Computed values

When germanium (No. 12) is calculated with PET-OMat-S (machine-learned potential), the unit cell volume (2 atoms) is 39.45 Å³.
When Mn$_2$AlSi (No. 139) is calculated with r²SCAN, the unit cell volume is 98.94 Å³, the number of formula units Z is 2 and the volume per atom is 12.37 Å³.
When Li3MoO3F3 (R3) is calculated with MACE-MPA-0 (machine-learned potential), the unit cell volume (hexagonal axes, Z = 3) is 330.4 Å³.
When YSc$_2$O$_4$ (No. 63) is calculated with GGA-PBE, the unit cell volume is 337.4 Å³, the number of formula units Z is 4 and the volume per atom is 12.05 Å³.
We ran optB88-vdW on SrMgIn2Zn2 (P-3m1) and found that its unit cell volume (Z = 1) is 144.0 Å³ and its volume per atom is 24.00 Å³.
When Pb$_2$Ag$_2$CTe (No. 187) is calculated with GGA-PBEsol, the unit cell volume (Z = 1) is 138.6 Å³.
We ran r²SCAN on Ti$_4$MoGe$_3$ (No. 140) and found that its unit cell volume (Z = 4) is 501.8 Å³.
When Cs$_2$SnBr$_2$I$_4$ (No. 44) is calculated with GGA-PBE, the unit cell volume is 828.6 Å³, the number of atoms in the cell is 18 and the volume per atom is 46.03 Å³.
We ran HSEsol on rubidium disulfide (No. 71) and found that its unit cell volume is 288.4 Å³ and its number of atoms in the cell is 8.
We ran PET-OMat-S (machine-learned potential) on Sn$_4$SiGe$_3$ (No. 160) and found that its unit cell volume (hexagonal axes, 24 atoms) is 709.7 Å³ and its volume per atom is 29.57 Å³.
When Mg$_6$Pd$_2$Zn (No. 164) is calculated with r²SCAN, the unit cell volume (9 atoms) is 159.9 Å³.
We ran EAM (force field) on Ta$_3$Mo$_4$ (No. 139) and found that its unit cell volume (Z = 2) is 231.6 Å³ and its volume per atom is 16.54 Å³.